First-principles data

With r2SCAN, we obtain for monoclinic LaYMo2Si2C in Cm an E above hull of 16 meV per atom, an E_coh of 5.78 eV per atom, a DOS at EF of 0.22 per eV per atom, an unenhanced Sommerfeld coefficient γ of 3.64 mJ/(mol K²) and a density of 6.24 g cm⁻³.

With r2SCAN, we obtain for tetragonal Y5Fe2Bi in I4/mcm an E above hull of 64 meV per atom, an E_coh of 4.27 eV per atom, a DOS at EF of 0.42 per eV per atom, an unenhanced Sommerfeld coefficient γ of 7.92 mJ/(mol K²), a density of 5.99 g cm⁻³ and a heat of formation with spin-orbit effects included of -0.231 eV per atom.

With r2SCAN, we obtain for monoclinic Ce3Pa2PuN6 in C2/m an E above hull of 3 meV per atom, an E_coh of 6.47 eV per atom, a DOS at EF of 0.60 per eV per atom, an unenhanced Sommerfeld coefficient γ of 16.8 mJ/(mol K²), a density of 10.56 g cm⁻³ and a heat of formation with spin-orbit effects included of -1.768 eV per atom.

With r²SCAN+rVV10, we obtain for Y5Sb4As in I4/mmm an E above hull of 25 meV per atom, an E_coh of 5.06 eV per atom, a DOS at EF of 0.11 per eV per atom, an unenhanced Sommerfeld coefficient γ of 2.5 mJ/(mol K²), a density of 5.85 g cm⁻³ and a heat of formation with spin-orbit effects included of -1.468 eV per atom.

Calculations on SrMg2In3 in P63/mmc with r2SCAN yield an E above hull of 108 meV per atom, an E_coh of 2.34 eV per atom, a DOS at EF of 0.48 per eV per atom, an unenhanced Sommerfeld coefficient γ of 6.78 mJ/(mol K²) and a density of 4.97 g cm⁻³.

Calculations on tetragonal Ti3Pd2Zn in P4mm with r2SCAN yield an E above hull of 30 meV per atom, an E_coh of 4.41 eV per atom, a DOS at EF of 0.66 per eV per atom, an unenhanced Sommerfeld coefficient γ of 9.30 mJ/(mol K²) and a density of 7.53 g cm⁻³.

With r2SCAN, we obtain for Pd3In2P in Cmcm an E above hull of 23 meV per atom, an E_coh of 3.95 eV per atom, a DOS at EF of 0.37 per eV per atom, an unenhanced Sommerfeld coefficient γ of 5.28 mJ/(mol K²) and a density of 8.96 g cm⁻³.

Calculations on tetragonal ordered W0.1Mo0.9 in P4/mmm with r2SCAN yield an E above hull of 1 meV per atom, an E_coh of 5.86 eV per atom, a DOS at EF of 0.54 per eV per atom, an unenhanced Sommerfeld coefficient γ of 1.28 mJ/(mol K²), a density of 11.1 g cm⁻³ and a heat of formation with spin-orbit effects included of 0.002 eV per atom.

Calculations on orthorhombic MgCoSn2 in Cmcm with r2SCAN yield an E above hull of 100 meV per atom, an E_coh of 3.24 eV per atom, a DOS at EF of 0.38 per eV per atom, an unenhanced Sommerfeld coefficient γ of 3.56 mJ/(mol K²), a density of 6.99 g cm⁻³ and a heat of formation with spin-orbit effects included of 0.003 eV per atom.

Calculations on tetragonal YRhPdSi2 in I-4m2 with r2SCAN yield an E above hull of 36 meV per atom, an E_coh of 5.65 eV per atom, a DOS at EF of 0.54 per eV per atom, an unenhanced Sommerfeld coefficient γ of 6.35 mJ/(mol K²) and a density of 7.12 g cm⁻³.

Calculations on hexagonal MgZr5Al3 in P6_3/mcm with r2SCAN yield an E above hull of 16 meV per atom, an E_coh of 4.94 eV per atom, a DOS at EF of 0.76 per eV per atom, an unenhanced Sommerfeld coefficient γ of 16.20 mJ/(mol K²) and a density of 5.12 g cm⁻³.

With r2SCAN, we obtain for tetragonal Cu2MgAlS4 in I-42m an E above hull of 40 meV per atom, an E_coh of 4.06 eV per atom, a DOS at EF of 0.47 per eV per atom, an unenhanced Sommerfeld coefficient γ of 8.88 mJ/(mol K²) and a density of 3.30 g cm⁻³.